We ran r²SCAN on 189Os Mössbauer spectroscopy of KO8Os2Rb [I-4m2, No. 119] and found that its site-averaged isomer shift δIS referenced to a ¹⁸⁹Ir source is -2.59 mm/s.